Calculated properties

HSE06 hybrid DFT predicts that a neutral sulfur vacancy in Pb4SSe3 (P2_1/m) (32-atom cell, from the pure elements) has a defect formation energy of 2.2 eV.

r2SCAN meta-GGA gives a neutral aluminum vacancy in YNi3Al9 (R32) (site 6c at 0 0 0.39, Al-rich) a defect formation energy of 2.2 eV.

MACE-MPA-0 (machine-learned potential) predicts that a neutral Ni vacancy (next to 4 Se and 2 Te) in a sheet of Ni2TeSe3 (36-atom cell, from the pure elements) has a defect formation energy of 1.2 eV.

r2SCAN meta-GGA gives a neutral Nb vacancy in Nb3Ga2 (P4/mbm) (site 4h at 0.18 0.68 0.5, Nb-rich) a defect formation energy of 3.4 eV.

MACE-MPA-0 (machine-learned potential) gives a neutral strontium vacancy in Sr3Ga3Ge2TaO14 (P321) (46-atom cell, from the pure elements) (remark: doubtful) a defect formation energy of 8.5 eV.

r²SCAN+rVV10 gives a neutral Ge vacancy in GeSe2 (Ibam) (Ge-rich) a defect formation energy of 2.7 eV.

r²SCAN+rVV10 predicts that a neutral indium vacancy in In8Te12S3 (C2/c) (In-rich) has a defect formation energy of 2.6 eV.

DFT (PBEsol) gives a neutral lanthanum vacancy (site 2 of 2) in La2YSc (Cm) (36-atom cell, from the pure elements) a defect formation energy of 1.6 eV.

HSE06 hybrid DFT predicts that a neutral antimony vacancy (site 1 of 4) in In5AsSb4 (Cm) (30-atom cell, from the pure elements) (remark: doubtful: it includes the strain energy of another functional's geometry) has a defect formation energy of 2.8 eV.

r2SCAN meta-GGA gives a neutral germanium vacancy in orthorhombic Sr2Ge (Ge-rich) a defect formation energy of 2.9 eV.

r2SCAN meta-GGA predicts that a neutral interstitial boron atom in In3S4 (P-1) (35-atom cell, In-rich) has a defect formation energy of 1.5 eV.

HSE06 hybrid DFT predicts that a neutral arsenic vacancy in Y6As2PS3 (P-1) (36-atom cell, from the pure elements) (remark: doubtful: it includes the strain energy of another functional's geometry) has a defect formation energy of 3.9 eV.